First-principles data

Compound & Symmetry & Theory & Result \\
\hline
BeZnTe2 & P-4m2 & PBEsol & VRH shear modulus G 30.48 GPa; E_Hill 77.21 GPa; maximum phonon frequency at Γ (simulation cell) 471.9 cm⁻¹; energy relative to the composition-weighted average of ZnTe and BeTe in their F-43m forms 18.57 meV atom⁻¹; VRH Poisson's ratio 0.267; polycrystalline longitudinal sound velocity 4.178 km/s \\
L12 Pt3Sc & Pm-3m & PET-OMAD-S (machine-learned potential) & VRH shear modulus G 95.74 GPa; E_Hill 247.9 GPa; elastic stiffness coefficient c11 294.7 GPa; elastic stiffness coefficient c12 154.1 GPa; elastic stiffness coefficient c44 117.7 GPa; VRH Poisson's ratio 0.294 \\
PdNiGeSi & #31 & PET-OMat-S (machine-learned potential) & VRH shear modulus G 49.09 GPa; E_Hill 131.4 GPa \\
Sn₂SSe & #166 & PBE & VRH shear modulus G 30.33 GPa; E_Hill 75.81 GPa; elastic stiffness coefficient c11 88.87 GPa; elastic stiffness coefficient c12 25.91 GPa; elastic stiffness coefficient c13 37.18 GPa; elastic stiffness coefficient c33 76.14 GPa \\